Simulation summary

* Ni12PtFe3 [P4/mmm]: EAM (force field) elastic constant C44 116.6 GPa, Poisson's ratio (Hill average) 0.319, longitudinal speed of sound in a polycrystal 5.172 km/s, transverse speed of sound in a polycrystal 2.666 km/s, elastic Debye temperature 397.8 K